DFT results

r2SCAN+rVV10 predicts that K3NaMg2Cl8 in P-3m1 has a conduction-band effective mass of 0.45 m_e. r2SCAN+rVV10 gives SSi in Cmc2₁ a conduction-band effective mass of 0.32 m_e. r2SCAN predicts that Mg₃O₈Sn₃Zn₂ in P4mm has a conduction-band effective mass of 0.36 m_e. LDA predicts that ordered CsBaP₀.₅As₀.₅ in P4mm has a conduction-band effective mass of 0.27 m_e. vdW-DF predicts that FeH₆Mg₂ in Fm3̄m (at a pressure of 20 GPa) has a conduction-band effective mass of 0.96 m_e. r2SCAN predicts that Cd₂GeO₄ in Fddd has a conduction-band effective mass of 0.25 m_e. Experiment gives Cd2GeO4 (amorphous) an electron mass of 0.33 m_e. r2SCAN+rVV10 predicts that As₃Ca₃In in Pnma has a conduction-band effective mass of 0.33 m_e. r2SCAN gives CsRb2F3 in Immm a conduction-band effective mass of 0.46 m_e.